Calculated properties

compound & symmetry & case & method & remark & result \\
\hline
CaGa$_{2}$Al$_{6}$ & P4/mmm & - & r²SCAN & - & E$_{hull}$ 48 meV/atom; cohesive energy (E$_{coh}$) 3.43 eV atom⁻¹; density of states at the Fermi level 0.34 per eV per atom; unrenormalized Sommerfeld coefficient γ$_{0}$ 7.20 mJ/(mol K²); mass density 3.50 g/cc \\
Hf$_{6}$Ga$_{2}$As & P-62m & - & r²SCAN & - & E$_{hull}$ 34 meV/atom; cohesive energy (E$_{coh}$) 5.81 eV atom⁻¹; density of states at the Fermi level 0.57 per eV per atom; unrenormalized Sommerfeld coefficient γ$_{0}$ 12.15 mJ/(mol K²); mass density 12.14 g/cc; formation enthalpy with spin-orbit coupling -0.617 eV atom⁻¹ \\
HfTi2N2 & Immm & (100) surface, 4.6 Å film & PBEsol+DMFT & - & electronic heat capacity coefficient 9.605 mJ/(mol K²) \\
ScTe (scandium monotelluride) & P-6m2 & - & PET-OMAD-S (machine-learned potential) & - & lowest q = 0 optical phonon frequency ν$_{opt}$ (minus sign if imaginary) 213.5 cm⁻¹; average linear thermal expansion coefficient at 300 K 12.00 ppm/K; linear thermal expansion coefficient perpendicular to the c axis at 300 K 11.77 ppm/K; CTE ∥ c at 300 K 12.45 ppm/K; macroscopic Grüneisen parameter at 300 K 1.493; heat capacity C$_{p}$ at 300 K 48.26 J/(mol K) \\
Sc5VRu6 & Cmmm & - & r²SCAN & - & E$_{hull}$ 2 meV/atom; cohesive energy (E$_{coh}$) 5.77 eV atom⁻¹; density of states at the Fermi level 0.65 per eV per atom; unrenormalized Sommerfeld coefficient γ$_{0}$ 18.2 mJ/(mol K²); mass density 7.76 g/cc \\
In$_{2}$Te$_{5}$ (diindium pentatelluride) & I4/m & - & PET-OMAD-S (machine-learned potential) & - & S_298.15 331.45 J/(mol K) \\
Ni$_{7}$SiAs$_{2}$P$_{2}$ & I4/mmm & - & r²SCAN & - & E$_{hull}$ 91 meV/atom; cohesive energy (E$_{coh}$) 4.52 eV atom⁻¹; density of states at the Fermi level 0.35 per eV per atom; unrenormalized Sommerfeld coefficient γ$_{0}$ 10.0 mJ/(mol K²); mass density 6.80 g/cc \\
amorphous Al76Hf13Zr11 oxynitride with 37% N & - & - & r2SCAN+rVV10 & a learned potential made the glass & phonon entropy S$_{ph}$ (T = 300 K) 1.74 k_B per atom; zero-point vibrational energy 86.0 meV/atom \\